DFT results

Within HSE06, KHgI (P4/nmm) is found to have a heat of formation of -1.0 eV atom⁻¹.